First-principles data

| Compound | Space group | Method | Result |
|---|---|---|---|
| HfSe3 | P21/m | rev-vdW-DF2 | conventional cell volume 187.4 Å³; number of formula units Z 2 |
| intermetallic CaLa<sub>2</sub>HfZn<sub>4</sub> | R-3m | MACE-MPA-0 (machine-learned potential) | conventional cell volume (hexagonal axes, 24 atoms) 568.9 Å³ |